Computed values

HSEsol gives Ga16NiSe16Sr7Te16 (space group P2) a density of 5.23 g/cm³ and an energy above competing phases of 47 meV/atom. PBEsol gives MnCo5Sb (space group P4/mmm) a density of 9.212 g/cm³, a mean distance to the nearest neighbour of 2.409 Å, a lattice constant a of 3.470 Å, a lattice constant c of 7.058 Å and a mean distance from the Sb site to its 8 nearest neighbours of 2.570 Å. r2SCAN predicts that Ga9KO16Sn2 (space group R-3m) has a density of 5.53 g/cm³ and a cohesive energy of 4.78 eV/atom. r2SCAN+rVV10 predicts that Mg2CoH5 (space group P4/nmm) has a density of 2.96 g/cm³, an energy above competing phases of -60 meV/atom and a cohesive energy of 2.85 eV/atom. Measurements on Mg2CoH5 (P4/nmm) find a density of 2.882 g/cm³. r2SCAN predicts that GaSe5SrTa (space group C2/c) has a density of 5.673 g/cm³, a mean distance to the nearest neighbour of 2.510 Å, a lattice constant a of 8.636 Å, a lattice constant b of 11.39 Å, a lattice constant c of 9.491 Å and a β of the conventional cell of 113.2 °. r2SCAN predicts that Cd3GeNa2O6 (space group C2/m) has a density of 6.42 g/cm³, an energy above competing phases of 89 meV/atom and a cohesive energy of 3.69 eV/atom. r2SCAN gives CuPdS2 (space group C2/m) a density of 5.52 g/cm³, an energy above competing phases of 128 meV/atom, a cohesive energy of 3.73 eV/atom and a states at Fermi level of 0.09 per eV per atom. r2SCAN gives NbRuS4 (space group C2/m) a density of 4.46 g/cm³, an energy above competing phases of 56 meV/atom and a cohesive energy of 4.99 eV/atom. r2SCAN+D4 gives Ga4HfSe6 (space group R-3m) a density of 5.59 g/cm³ and an energy above competing phases of 2 meV/atom. r2SCAN+rVV10 gives B2O3 (space group C2) a density of 1.44 g/cm³, an energy above competing phases of 87 meV/atom and a cohesive energy of 6.73 eV/atom. Measurements on B2O3 (amorphous, vitreous) find a density of 1.844 g/cm³ (298 K). Measurements on B2O3 (phase not stated) find a cohesive energy of 3145.7 kJ/mol, or 6.5206 eV per atom (298 K, enthalpy of atomisation at 298.15 K). r2SCAN+D4 gives Sb8Te3 (space group R-3m) a density of 6.44 g/cm³, an energy above competing phases of 6 meV/atom and a states at Fermi level of 0.05 per eV per atom. r2SCAN+rVV10 predicts that amorphous As20Se60Te20 (remark: a learned potential made the glass) has a density of 4.73 g/cm³. r2SCAN predicts that SbSc2Se (space group Pbam) has a density of 5.15 g/cm³, an energy above competing phases of -28 meV/atom, a cohesive energy of 4.79 eV/atom and a states at Fermi level of 0.40 per eV per atom. r2SCAN gives AlCO2Ti4 (space group P63/mmc) a density of 4.75 g/cm³, an energy above competing phases of 59 meV/atom, a cohesive energy of 6.21 eV/atom and a states at Fermi level of 0.54 per eV per atom. r2SCAN gives Be13S16Zn4 (space group C2) a density of 2.88 g/cm³, an energy above competing phases of 45 meV/atom and a cohesive energy of 4.20 eV/atom. r2SCAN gives AlBa2PSn (space group P21/m) a density of 4.234 g/cm³, a mean distance to the nearest neighbour of 2.720 Å, a lattice constant a of 7.976 Å, a lattice constant b of 4.609 Å, a lattice constant c of 10.11 Å and a β of the conventional cell of 107.6 °.